Mg2Pd5SnSi2 (P4/mbm) | r2SCAN meta-GGA | DOS(EF): 0.30 per eV per atom
bixbyite scandium(III) oxide, v_{Sc} | PBE0 | metastable acceptor ionization energy (0/−): 2.39 eV | metastable (−/2−) level relative to the valence band maximum: 2.22 eV | metastable (2−/3−) level relative to the valence band maximum: 1.85 eV
Bi2ErRb3S6 (C2/m, #12) | r2SCAN+rVV10 | occupation n_3p per S atom: 4.9 | occupied S 3p band center relative to the valence band maximum: -1.72 eV
Pb8SSe7 (Pmmm, #47), neutral v_{Pb} (site 4 of 4), 32 atoms per supercell | r2SCAN+rVV10 (remark: doubtful: the moment doesn't fit the electron count, so bands are partly filled on this k-mesh) | total spin moment per cell: 0.638 Bohr magnetons | maximum site-projected spin moment: 0.055 Bohr magnetons
TiAsTe (Immm), electrons | HSE06 + SOC | S at carrier concentration 1e+18 cm⁻³ and T = 600 K: 13 μV/K | S at carrier concentration 1e+19 cm⁻³ and T = 600 K: 12 μV/K | S at carrier concentration 1e+20 cm⁻³ and T = 600 K: 3 μV/K | S at carrier concentration 1e+21 cm⁻³ and T = 600 K: -61 μV/K
Nb3Ni (Pm-3n) | r2SCAN meta-GGA | minimum optical phonon frequency ω_min at the Γ point (imaginary modes negative): 119.6 cm-1
TaPd2Pt8 (C2/m) | r2SCAN meta-GGA | DOS at the Fermi level (SOC included): 0.96 per eV per atom
Co3DyB2 (P6/mmm, #191) | r2SCAN meta-GGA | 400–700 nm absorption cross section per volume of a sphere in water in the small-particle limit: 16 μm²/μm³ | 700–1350 nm absorption cross section per volume of a sphere in water in the small-particle limit: 4.7 μm²/μm³
MgY4S7 (Cm, #8) | r2SCAN meta-GGA | effective longitudinal optical phonon frequency: 28 meV
GaNi8Sb2 (C2/m, #12) | r2SCAN meta-GGA | occupation n_3d per Ni atom: 8.9 | occupied Ni 3d band centre relative to EF: -1.80 eV | occupation n_4s per Ga atom: 1.3 | occupied Ga 4s band centre relative to EF: -7.69 eV | occupation n_4p per Ga atom: 2.6 | occupied Ga 4p band centre relative to EF: -4.01 eV
Zr2Zn7 (R-3m) | r2SCAN meta-GGA | ⟨q_Bader⟩(Zr): 1.32 e | ⟨q_Bader⟩(Zn): -0.38 e
RhBiTe (P213, #198) | r2SCAN+rVV10 | theoretical density: 10.45 g/cc | E_compound − E_competing phases: -80 meV per atom | cohesive energy Ec: 4.06 eV/atom [experiment: RhBiTe (pyrite type): density 10.61 g/cm³ (298 K, X-ray density)]
a-Se-Ge-Te-Sb (28 at.% Ge, 24 at.% Te and 5 at.% Sb, balance Se) | r2SCAN+rVV10 (remark: a learned potential made the glass) | electronic contribution to the dielectric constant: 9.48 | static permittivity εs: 15.5
NaBaY(BO3)2 (R-3) | r2SCAN meta-GGA | electron density-of-states effective mass: 0.53 m_e | effective density of states for electrons at room temperature: 9.7e+18 cm^-3 | energy separation to the next conduction band: 1.00 eV | effective hole mass: 2.5 m_e | mh* (DOS): 3.1 m_e | hole effective density of states (Nv) at room temperature: 1.4e+20 cm^-3
Cr2FePbF8 (P-1, #2) | r2SCAN+U | magnetization: 0.28 T
CeCa3Na2Se6 (C2/m, #12) | r2SCAN+rVV10 | mean Na Bader volume: 9.3 Å3 | mean Ca Bader volume: 13.8 Å3 | mean Ce Bader volume: 19.6 Å3 | mean Se Bader volume: 38.0 Å3
Ti6CN5 (C2/m, #12) | r2SCAN meta-GGA | elastic tensor component C11: 551 GPa | elastic tensor component C12: 151 GPa | elastic tensor component C13: 158 GPa | elastic tensor component C22: 561 GPa | elastic tensor component C23: 158 GPa | elastic tensor component C33: 548 GPa
Ti5Ru4Al (P4/mmm), neutral Ti-on-Al antisite, 40-atom cell, from the pure elements | DFT (PBEsol) (remark: doubtful) | ΔEf: 0.08 eV
CoPd2Pt (P4mm) | r2SCAN meta-GGA | occupation n_3d per Co atom: 7.6 | occupied Co 3d band centre relative to EF: -2.85 eV | occupation n_4d per Pd atom: 9.3 | occupied Pd 4d band centre relative to EF: -2.75 eV | occupation n_5d per Pt atom: 9.0 | occupied Pt 5d band centre relative to EF: -3.48 eV
Ag2HgSiS4 (Pmn21) | r2SCAN + SOC (remark: The undoped crystal's own electrons and holes change the coefficient by 10 μV/K or more up to 10¹⁸ per cm³ at 900 K, and the second set's often at heavier doping and lower temperature too. Those values hang on the gap, and on giving electrons and holes the same relaxation time. r2SCAN usually makes a gap too narrow. HSE06 gives these bands a gap of 1.65 eV) | intrinsic Seebeck coefficient at 600 K: -534 μV/K | intrinsic Seebeck coefficient at 900 K: -380 μV/K
SnGaCuSe4 (I-4, #82) | HSE06 + SOC | intrinsic electrical conductivity divided by the relaxation time at 900 K: 0.0015 ×10¹⁸ per Ω m s
Sn3Ge5Te8 (Cm, #8) | HSE06 hybrid DFT | computed Eg: 0.36 eV
Zr2In2Ag2TeSe5 (Pm, #6) | r2SCAN meta-GGA | formation energy from the elements: -0.84 eV/atom
ZrSiTe/1L MoSSe (Se side down) contact | r2SCAN+rVV10 with HSE06 band edges (remark: this method failed a lab check: a barrier's change between two contacts, against spectra) | n-type Schottky barrier height: 1.314 eV | p-type Schottky barrier height: 0.633 eV